r2SCAN with HSE06 band edges gives a chlorine-on-oxygen substitution (Cl_O) in ferroelectric LiNbO3 (space group R3c) (remark: further charges may be stable) a ZPL for capture of a valence-band hole (initial charge state 0) of 4.31 eV, a relaxation energy E_rel (hole capture, initial charge 0) of 0.74 eV, a mean phonon energy ħω for hole capture at q = 0 of 83 meV, a lower-bound estimate of the Huang–Rhys parameter S for hole trapping in charge state 0 of 8.9, a classical hole capture barrier from the configuration coordinate diagram (initial charge 0) of 4.31 eV and a free-to-bound emission peak (radiative hole capture, initial q = 0) of 3.57 eV.
r2SCAN with HSE06 band edges gives Rh on La's site in LaRhO3 (space group Pnma) a ZPL for capture of a valence-band hole (initial charge state -1) of 1.57 eV.
r2SCAN with HSE06 band edges predicts that the silver vacancy (V_Ag) in AgCd2AlS4 (space group I-42m) (remark: further charges may be stable) has a zero-phonon line (ZPL) for electron capture at q = 0 of 2.24 eV.
r2SCAN with HSE06 band edges predicts that a nitrogen-on-oxygen substitution (N_O) in NbO(AsO4) (space group P4/n) (site 8g at 0.05 0.7 0.77) (remark: further charges may be stable) has a zero-phonon line (ZPL) for electron capture at q = 0 of 2.60 eV, a structural relaxation energy after a defect of charge 0 captures an electron of 1.19 eV, an avg. phonon energy (e⁻ capture at q = 0) of 65 meV, a lower-bound estimate of the Huang–Rhys parameter S for electron trapping in charge state 0 of 18.3, a classical ΔEb for nonradiative electron capture at charge 0 of 0.41 eV and a PL peak position for radiative electron capture by the 0 charge state of 1.40 eV.
r2SCAN with HSE06 band edges gives B vacancy in Sr3B2S6 (space group C2/c) (remark: further charges may be stable) a ZPL for capture of a valence-band hole (initial charge state 0) of 1.71 eV, a relaxation energy E_rel (hole capture, initial charge 0) of 1.38 eV, a mean phonon energy ħω for hole capture at q = 0 of 18 meV, a lower-bound estimate of the Huang–Rhys parameter S for hole trapping in charge state 0 of 76.7 and a classical hole capture barrier from the configuration coordinate diagram (initial charge 0) of 0.02 eV.
r2SCAN+rVV10 with HSE06 band edges gives the cadmium vacancy (V_Cd) in ordered CdTe0.75S0.25 (space group Pmn2_1) (site 4b at 0.23 0.68 0.0) (remark: further charges may be stable) a zero-phonon line (ZPL) for electron capture at q = -1 of 0.83 eV, a structural relaxation energy after a defect of charge -1 captures an electron of 0.41 eV, an avg. phonon energy (e⁻ capture at q = -1) of 12 meV, a lower-bound estimate of the Huang–Rhys parameter S for electron trapping in charge state -1 of 33.8, a classical ΔEb for nonradiative electron capture at charge -1 of 0.11 eV and a PL peak position for radiative electron capture by the -1 charge state of 0.42 eV.
r2SCAN with HSE06 band edges predicts that a silicon-on-oxygen substitution (Si_O) in rutile TiO2 (remark: further charges may be stable) has a ZPL for capture of a valence-band hole (initial charge state +3) of 3.23 eV, a relaxation energy E_rel (hole capture, initial charge +3) of 0.61 eV, a mean phonon energy ħω for hole capture at q = +3 of 85 meV, a lower-bound estimate of the Huang–Rhys parameter S for hole trapping in charge state +3 of 7.1, a classical hole capture barrier from the configuration coordinate diagram (initial charge +3) of 2.81 eV and a free-to-bound emission peak (radiative hole capture, initial q = +3) of 2.62 eV.
r2SCAN with HSE06 band edges gives the indium vacancy (V_In) in CuInSiS4 (space group I-4) (remark: further charges may be stable) a zero-phonon line (ZPL) for electron capture at q = -2 of 1.17 eV, a structural relaxation energy after a defect of charge -2 captures an electron of 0.21 eV, an avg. phonon energy (e⁻ capture at q = -2) of 52 meV, a lower-bound estimate of the Huang–Rhys parameter S for electron trapping in charge state -2 of 4.1, a classical ΔEb for nonradiative electron capture at charge -2 of 1.08 eV and a PL peak position for radiative electron capture by the -2 charge state of 0.96 eV.
r2SCAN with HSE06 band edges predicts that the zirconium vacancy (V_Zr) in monoclinic ZrO2 (space group P2_1/c) (remark: further charges may be stable) has a zero-phonon line (ZPL) for electron capture at q = 0 of 3.29 eV and a structural relaxation energy after a defect of charge 0 captures an electron of 3.09 eV.
r2SCAN+rVV10 with HSE06 band edges gives a chromium-on-zinc substitution (Cr_Zn) in ordered Cd0.5Zn0.5Se (space group P3m1) a zero-phonon line (ZPL) for electron capture at q = +1 of 1.23 eV, a structural relaxation energy after a defect of charge +1 captures an electron of 0.27 eV, an avg. phonon energy (e⁻ capture at q = +1) of 21 meV, a lower-bound estimate of the Huang–Rhys parameter S for electron trapping in charge state +1 of 12.8, a classical ΔEb for nonradiative electron capture at charge +1 of 0.84 eV and a PL peak position for radiative electron capture by the +1 charge state of 0.96 eV.
r2SCAN+rVV10 with HSE06 band edges predicts that a copper-on-gallium antisite (Cu_Ga) in La2CuGaSe5 (space group Cmc2_1) (remark: further charges may be stable) has a zero-phonon line (ZPL) for electron capture at q = -1 of 0.65 eV.
hybrid DFT (HSE06) gives a strontium-on-silicon substitution (Sr_Si) in 4H-SiC (site 2a at 0 0 0) a ZPL for capture of a valence-band hole (initial charge state -2) of 1.81 eV, a relaxation energy E_rel (hole capture, initial charge -2) of 0.44 eV, a mean phonon energy ħω for hole capture at q = -2 of 62 meV, a lower-bound estimate of the Huang–Rhys parameter S for hole trapping in charge state -2 of 7.2, a classical hole capture barrier from the configuration coordinate diagram (initial charge -2) of 1.05 eV and a free-to-bound emission peak (radiative hole capture, initial q = -2) of 1.36 eV.